Simulation summary

- CaMgAg (space group Pnma, orthorhombic): r2SCAN frequency-pressure slope of the highest phonon mode 7.8 cm-1/GPa, −d ln ω_max/d ln V 1.46, minimum phonon Gruneisen parameter with a low-frequency cutoff of 50 cm-1 0.9, bulk modulus B 42 GPa
- Sc2Hf3N4 (space group P-3m1, trigonal): r2SCAN frequency-pressure slope of the highest phonon mode 3.3 cm-1/GPa, −d ln ω_max/d ln V 1.19, minimum phonon Gruneisen parameter with a low-frequency cutoff of 50 cm-1 0.1, bulk modulus B 213 GPa